{"formula": "cubic YPdPt4", "sg": "F-43m", "xc": "r2SCAN meta-GGA", "remark": "metallic, and in good metals electrons carry most of the heat", "bulk over shear modulus": 2.43, "longitudinal sound speed [km/s]": 4.42, "transverse sound speed [km/s]": 2.28, "mean sound speed [km/s]": 2.55, "Debye temperature [K]": 293, "minimum lattice thermal conductivity [W/(m K)]": 0.74}
{"formula": "monoclinic VMoO5", "sg": "Cm", "xc": "r²SCAN+U+rVV10", "bulk over shear modulus": 2.20, "longitudinal sound speed [km/s]": 6.21, "transverse sound speed [km/s]": 3.30, "mean sound speed [km/s]": 3.69, "Debye temperature [K]": 469, "minimum lattice thermal conductivity [W/(m K)]": 1.3}
{"formula": "beta-Li2SnO3", "xc": "r2SCAN meta-GGA", "bulk over shear modulus": 1.70, "longitudinal sound speed [km/s]": 5.92, "transverse sound speed [km/s]": 3.40, "mean sound speed [km/s]": 3.78, "Debye temperature [K]": 523, "minimum lattice thermal conductivity [W/(m K)]": 1.5}
{"formula": "monoclinic Bi4ZnO9", "sg": "P2/c", "xc": "r2SCAN meta-GGA", "bulk over shear modulus": 2.30, "longitudinal sound speed [km/s]": 4.00, "transverse sound speed [km/s]": 2.10, "mean sound speed [km/s]": 2.35, "Debye temperature [K]": 287, "minimum lattice thermal conductivity [W/(m K)]": 0.77}
{"formula": "tetragonal Nb2Pd9Cu", "sg": "P4/mmm", "xc": "r2SCAN meta-GGA", "remark": "metallic, and in good metals electrons carry most of the heat", "bulk over shear modulus": 2.35, "longitudinal sound speed [km/s]": 5.25, "transverse sound speed [km/s]": 2.73, "mean sound speed [km/s]": 3.06, "Debye temperature [K]": 370, "minimum lattice thermal conductivity [W/(m K)]": 0.98}
{"formula": "tetragonal Ba3Y2O5F2", "sg": "I4/mmm", "xc": "r2SCAN meta-GGA", "bulk over shear modulus": 2.44, "longitudinal sound speed [km/s]": 5.13, "transverse sound speed [km/s]": 2.64, "mean sound speed [km/s]": 2.96, "Debye temperature [K]": 336, "minimum lattice thermal conductivity [W/(m K)]": 0.84}
{"formula": "orthorhombic Li2Si2O5", "sg": "Ccc2", "xc": "r2SCAN meta-GGA", "bulk over shear modulus": 1.57, "longitudinal sound speed [km/s]": 7.88, "transverse sound speed [km/s]": 4.62, "mean sound speed [km/s]": 5.13, "Debye temperature [K]": 681, "minimum lattice thermal conductivity [W/(m K)]": 1.9}
{"formula": "SrNi3Si2", "sg": "P63/mmc", "xc": "r2SCAN meta-GGA", "remark": "metallic, and in good metals electrons carry most of the heat", "bulk over shear modulus": 2.26, "longitudinal sound speed [km/s]": 5.58, "transverse sound speed [km/s]": 2.94, "mean sound speed [km/s]": 3.29, "Debye temperature [K]": 391, "minimum lattice thermal conductivity [W/(m K)]": 1.0}
{"formula": "PdAu6Al", "sg": "Amm2", "xc": "r2SCAN meta-GGA", "remark": "metallic, and in good metals electrons carry most of the heat", "bulk over shear modulus": 7.14, "longitudinal sound speed [km/s]": 3.33, "transverse sound speed [km/s]": 1.14, "mean sound speed [km/s]": 1.30, "Debye temperature [K]": 151, "minimum lattice thermal conductivity [W/(m K)]": 0.48}
{"formula": "monoclinic CsZnBr3", "sg": "C2/m", "xc": "r²SCAN+rVV10", "bulk over shear modulus": 2.05, "longitudinal sound speed [km/s]": 2.28, "transverse sound speed [km/s]": 1.24, "mean sound speed [km/s]": 1.38, "Debye temperature [K]": 127, "minimum lattice thermal conductivity [W/(m K)]": 0.25}
{"formula": "triclinic NaReH2Cl8", "sg": "P-1", "xc": "r²SCAN+rVV10", "bulk over shear modulus": 2.21, "longitudinal sound speed [km/s]": 2.57, "transverse sound speed [km/s]": 1.36, "mean sound speed [km/s]": 1.52, "Debye temperature [K]": 160, "minimum lattice thermal conductivity [W/(m K)]": 0.37}
{"formula": "triclinic NaLi2BP2O8", "sg": "P-1", "xc": "r2SCAN meta-GGA", "bulk over shear modulus": 1.73, "longitudinal sound speed [km/s]": 6.66, "transverse sound speed [km/s]": 3.80, "mean sound speed [km/s]": 4.22, "Debye temperature [K]": 575, "minimum lattice thermal conductivity [W/(m K)]": 1.7}
{"formula": "Nb3Ir2Pd", "sg": "P4/mmm", "xc": "r2SCAN meta-GGA", "remark": "metallic, and in good metals electrons carry most of the heat", "bulk over shear modulus": 2.46, "longitudinal sound speed [km/s]": 5.31, "transverse sound speed [km/s]": 2.72, "mean sound speed [km/s]": 3.05, "Debye temperature [K]": 361, "minimum lattice thermal conductivity [W/(m K)]": 0.94}
{"formula": "CePt3", "sg": "Pm-3m", "xc": "r2SCAN meta-GGA", "remark": "metallic, and in good metals electrons carry most of the heat", "bulk over shear modulus": 2.71, "longitudinal sound speed [km/s]": 4.07, "transverse sound speed [km/s]": 2.02, "mean sound speed [km/s]": 2.27, "Debye temperature [K]": 259, "minimum lattice thermal conductivity [W/(m K)]": 0.66}
{"formula": "tetragonal BaRhBN", "sg": "P4/nmm", "xc": "r2SCAN meta-GGA", "remark": "metallic, and in good metals electrons carry most of the heat", "bulk over shear modulus": 2.67, "longitudinal sound speed [km/s]": 4.71, "transverse sound speed [km/s]": 2.35, "mean sound speed [km/s]": 2.64, "Debye temperature [K]": 313, "minimum lattice thermal conductivity [W/(m K)]": 0.83}
{"formula": "cubic TiNbVAl", "sg": "F-43m", "xc": "r2SCAN meta-GGA", "remark": "metallic, and in good metals electrons carry most of the heat", "bulk over shear modulus": 1.95, "longitudinal sound speed [km/s]": 6.28, "transverse sound speed [km/s]": 3.47, "mean sound speed [km/s]": 3.86, "Debye temperature [K]": 454, "minimum lattice thermal conductivity [W/(m K)]": 1.1}